First-principles data

Ba2 Co1 F14 Mg1 V2 [C2/c, No. 15] was studied in Boltzmann equation in r²SCAN+U (remark: without scattering by spins), where its κL,max/κL,min (r2SCAN+U, 300 K) equals 1.61, its smallest principal value of the r2SCAN+U lattice thermal conductivity tensor at 300 K equals 0.78 W m-1 K-1 and its Tr(κph)/3 at 300 K from the phonon Boltzmann equation at the r2SCAN+U level equals 1.07 W m-1 K-1.

Within r2SCAN, a (100) slab of La5 O12 Ti2 [C2/m, No. 12] (LaTi2O4 termination above 4 O) is found to have an E_vac − EF of 3.7 eV.

Ba1 Ca3 Ge8 [R32, No. 155] (-1.5% strain applied along the [0001] axis) was studied in PET-MAD-S 1.6 (machine-learned potential), where its strain energy per atom equals 1.127 meV/atom and its uniaxial tensile stress (negative in compression) equals -0.970 GPa.

Within r2SCAN, Bi2 Ca1 Ni1 Pt1 Ti1 [I212121, No. 24] is found to have a cell volume per atom of 22 Å³ per atom.

Li1 Mo1 O2 [C2/m, No. 12] was studied in r²SCAN+U shifted to the HSE06 gap, where its long-wavelength refractive index equals 2.30, its ion-clamped dielectric constant equals 5.30, its optical constant n at 589 nm equals 2.42, its birefringence Δn at long wavelengths equals 0.280, its Δn(589 nm) equals 0.375 and its Abbe number equals 12.

Within SevenNet-l3i5 (machine-learned potential), As1 C2 O1 Zr4 [R-3m, No. 166] is found to have a GH of 67.36 GPa, a Young's modulus E in the Hill approximation of 180.8 GPa, an elastic constant C11 of 289.4 GPa, an elastic constant C12 of 139.4 GPa, an elastic constant C13 of 150.3 GPa and an elastic constant C33 of 259.8 GPa.

Eu(HF)(BF4)2F [P21/m] was studied in r2SCAN, where its me* (DOS) equals 13 m_e, its CB effective density of states at 300 K equals 1.1e+21 cm⁻³, its separation between the lowest conduction band and the next one of the same spin equals 0.00 eV, its spin splitting between the conduction band edges equals 3.77 eV, its effective mass of a hole (m*h) equals 23 m_e and its density of states effective mass of holes equals 9.0 m_e.

Within r²SCAN+rVV10, a W-for-Sn substitution in chalcopyrite cadmium tin phosphide (1 of 8 replaced) is found to have an energy of substitution of 1.6 eV.

W on Mo's site in WMoS4 [P-6m2] (in the growth that favours it most) was studied in r²SCAN+rVV10 with HSE06 band edges, where its defect formation energy ΔHD,q (q = 0, EF = EV) equals 0.03 eV.

An interstitial Cl atom in hexagonal lanthanum oxide was studied in r²SCAN with HSE06 band edges, where its number of singly occupied orbitals in the +2 charge state equals 1, its number of singly occupied orbitals in the 0 charge state equals 1 and its number of singly occupied orbitals in the -1 charge state equals 0.00.

Within GFN1-xTB (tight binding), Sn3Si7 [I-4m2] (remark: without LO-TO splitting) is found to have a highest phonon wavenumber at q = 0 (without LO–TO splitting) of 435 1/cm.

Within r2SCAN, Cs1 K1 Li12 Na2 O16 Si4 [I4/m, No. 87] is found to have an electric field gradient (EFG) Vzz at silicon nuclei of 0.98 ×10²¹ V/m² and an EFG asymmetry parameter η at the Si site of 0.58.

Within r2SCAN, monoclinic indium germanate is found to have a dω/dP of the highest-frequency phonon of 5.4 cm-1/GPa, a −d ln ω_max/d ln V of 0.78, a smallest Gruneisen parameter of phonon modes at 50 cm-1 and above of -1.25 and a K of 147 GPa.

As2 Ge1 Se3 Y6 [C2/m, No. 12] was studied in r2SCAN, where its average Y Bader charge equals 1.77 e, its average Ge Bader charge equals -2.15 e, its average As Bader charge equals -1.95 e and its average Se Bader charge equals -1.53 e.

Al1 Mn2 Sc1 [P4mm, No. 99] was studied in r2SCAN, where its CIELAB lightness L* equals 81, its CIELAB a* (+ red, − green) equals -4, its CIE 1976 b* coordinate equals 10 and its chroma C* equals 11.

LiCeTiO4 [P4/nmm] was studied in r²SCAN+U, where its me* (DOS) equals 2.2 m_e, its CB effective density of states at 300 K equals 8.5e+19 cm⁻³, its separation between the lowest conduction band and the next one of the same spin equals 0.00 eV, its spin splitting between the conduction band edges equals 0.02 eV, its effective mass of a hole (m*h) equals 4.0 m_e and its density of states effective mass of holes equals 2.9 m_e.

Within HISS, PdIn3Zn4 [P4/mmm] is found to have a minimum optical phonon frequency ω_min at the Γ point (imaginary modes negative) of -27.33 1/cm.

Bi2 Pd9 Sn1 [P4/mmm, No. 123] was studied in r2SCAN (remark: metallic, and in good metals electrons carry most of the heat), where its B/G equals 3.81, its longitudinal sound velocity equals 4.02 km/s, its transverse acoustic velocity equals 1.77 km/s, its average speed of sound equals 2.00 km/s, its Debye temp. equals 233 K and its theoretical minimum κL equals 0.64 W m-1 K-1.

Within r2SCAN, Ge1 Ru3 Si2 Ta3 [P-62m, No. 189] is found to have a density of states N(E) averaged over approximately EF ± 0.2 eV of 0.580 states/eV per atom.

In1 Sc1 Se2 [R-3m, No. 166] (carriers: both) was studied in HSE06 with spin-orbit coupling where it matters, over all directions, where its electron effective mass equals 0.88 m_e.

Within r²SCAN+rVV10 with HSE06 band edges, P-3m1 BaMg2As2(0001) on F-43m ZnS(110) is found to have a VBO (BaMg2As2 relative to ZnS) of 1.28 eV and a CBO (BaMg2As2 relative to ZnS) of -0.551 eV.

Cmc21 MoP2(010) on Fm-3m NaF(100) was studied in r²SCAN+rVV10 (remark: this method failed a lab check: work of separation), where its work of interfacial separation equals 0.24 J/m^2.

Hg1 S2 Se2 Zn3 [R3m, No. 160] (+2% equibiaxial strain in (0001)) was studied in PBEsol, where its strain energy per atom equals 5.967 meV/atom and its avg. in-plane stress (+ = tension) equals 2.193 GPa.

Ag5 Al1 [P-62m, No. 189] was studied in r2SCAN, where its CIELAB lightness L* equals 93, its CIELAB a* (+ red, − green) equals 1, its CIE 1976 b* coordinate equals 4 and its chroma C* equals 4.

Cu4 La3 Ni2 [C2/m, No. 12] was studied in r2SCAN, where its optical absorption per unit volume of a small spherical particle in water between 400 and 700 nm equals 17 μm²/μm³ and its optical absorption per unit volume of a small spherical particle in water between 700 and 1350 nm equals 5.4 μm²/μm³.

Within r2SCAN, Fe51Co34Zr15 amorphous alloy (remark: a learned potential made the glass) is found to have a cv (harmonic, 500 K) of 0.390 kJ/(kg K) and a cv (harmonic, 600 K) of 0.394 kJ/(kg K).

Within PBEsol, MnFe2 [Cmcm] (+2.4% biaxial strain in the (100) plane, other dimensions held) is found to have a minimum optical phonon frequency ω_min at the Γ point (imaginary modes negative) of 158.2 1/cm.

Within PBEsol, Al2 As5 B2 Ga1 [R3m, No. 160] is found to have an electron effective mass of 0.11 m_e.

As1 S2 Sc3 [P-3m1, No. 164] was studied in r2SCAN, where its optical absorption per unit volume of a small spherical particle in water between 400 and 700 nm equals 19 μm²/μm³ and its optical absorption per unit volume of a small spherical particle in water between 700 and 1350 nm equals 22 μm²/μm³.

Within LDA, cesium nitrate (CsNO3) [R32, No. 155] is found to have a hole effective mass (harmonic mean over directions) of 3.311 m_e, an elastic constant C11 of 30.33 GPa, an elastic constant C12 of 18.83 GPa, an elastic constant C13 of 17.97 GPa and an elastic constant C33 of 17.21 GPa.

TaRhGa2 [P4/mmm] was studied in r2SCAN, where its CIELAB lightness L* equals 79, its CIELAB a* (+ red, − green) equals -3, its CIE 1976 b* coordinate equals 7 and its chroma C* equals 8.

Within r2SCAN, Cu3 P8 Zr4 [P-4m2, No. 115] is found to have a reflectivity for light of wavelength 450 nm of 48 %, a reflectivity for light of wavelength 550 nm of 52 %, a reflectivity for light of wavelength 633 nm of 54 % and a reflectivity for light of wavelength 650 nm of 55 %.